Computed values

* CdBeAuInTe4 (I-4, tetragonal): a learned potential, harmonic, on a structure that the potential relaxed and DFT didn't first phononic band gap edge ratio from a machine-learned interatomic potential (upper/lower, 1 when there is no gap) 1.11, MLIP zero-point energy E_ZPE 27.5 meV atom⁻¹, MLIP vibrational entropy S_vib at 298 K 336.8 J/(mol K)
* In2SbTe (P4/mmm): a learned potential, harmonic, on a structure that the potential relaxed and DFT didn't first phononic band gap edge ratio from a machine-learned interatomic potential (upper/lower, 1 when there is no gap) 1, MLIP zero-point energy E_ZPE 16.3 meV atom⁻¹, MLIP vibrational entropy S_vib at 298 K 192.8 J/(mol K)